Simulation summary

formula; symmetry; method; conventional cell volume [Å³]; number of formula units Z
BaSrPt2Ga2Sn4; Amm2; GGA-PBEsol; 482.7; 2